Simulation summary

Within r2SCAN shifted to the HSE06 gap, Ca3SnF2 (Cmcm) is found to have a computed absorption edge offset above Eg of 0.28 eV, a direct optical absorption onset E_onset at 10 μm⁻¹ of 1.90 eV and an ideal solar cell efficiency for a 0.5 μm thick absorber with direct absorption only of 24.2 %. Within r2SCAN+rVV10 shifted to the HSE06 gap, Cs2RbOCl (Cmcm) is found to have a computed absorption edge offset above Eg of 0.37 eV, a direct optical absorption onset E_onset at 10 μm⁻¹ of 4.06 eV, a 589 nm absorption coefficient due to k-conserving transitions of 0.00 per μm and an ideal solar cell efficiency for a 0.5 μm thick absorber with direct absorption only of 6.8 %.